| Compound | Symmetry | Functional | Result |
|---|---|---|---|
| Sr2YPdO6 | Fm-3m | DFT (r2SCAN) | interband contribution to ε2 at 3 eV 1.2; interband contribution to ε2 at 5 eV 2.2 |
| Mg3Pd2Sn | Cmmm | DFT (r2SCAN) | electric field gradient Vzz at Pd 4.43 ×10²¹ V/m²; asymmetry parameter of the electric field gradient at Pd 0.42; absolute value of eQV_zz/h at the palladium nucleus 70.7 MHz; highest zero-field quadrupole resonance frequency of the Pd nuclei 20.5 MHz; electric field gradient Vzz at Sn 10.3 ×10²¹ V/m²; asymmetry parameter of the electric field gradient at Sn 0.60 |
| Na2HgSnSe4 | I-4 | r²SCAN+rVV10 | electron DOS effective mass 0.24 m_0; conduction-band effective DOS at 300 K 2.9e+18 per cm³; energy separation between the two lowest conduction bands 1.67 eV; effective hole mass 0.79 m_0; valence band DOS mass 0.80 m_0; effective density of states in the valence band at 300 K 1.8e+19 per cm³ |
| CrB(010)/CuGaO2(01-12) | - | r²SCAN+rVV10 | shortest nearest-neighbor distance across the interface 1.97 Å; interfacial dipole -0.0341 eV |
| C4H7N3O2S | P2/c | r²SCAN+rVV10 | average Bader volume per C atom 7.5 Å3; average Bader volume per H atom 3.1 Å3; average Bader volume per O atom 16.9 Å3; average Bader volume per N atom 14.0 Å3; average Bader volume per S atom 29.4 Å3 |
| BaCaLaNbO6 | Cm | hybrid DFT (HSE06) | mass density 5.562 g/cc; mean nearest-neighbour (NN) spacing 2.124 Å; mean Ba–neighbor distance (5 nearest neighbors) 2.719 Å; mean Ca–neighbor distance (5 nearest neighbors) 2.424 Å |
| Ba2Sc2O5 | Ima2 | DFT (r2SCAN) | bulk elastic modulus 108 GPa |
| Li6PO5F | F-43m | BLYP | average electronic part of the relative permittivity 2.360; long-wavelength index of refraction (isotropic average) 1.536; optical birefringence (extraordinary minus ordinary) 0.000 |